Calculated properties

r2SCAN+rVV10 predicts that TiC(100) (Fm$\bar{3}$m) deposited on LiPb(10$\bar{1}$1) (R$\bar{3}$m) has a work of interfacial separation of 1.36 J/m2, a shortest interatomic distance across the interface of 2.09 angstrom and a work function difference (TiC minus LiPb) of 1.89 eV.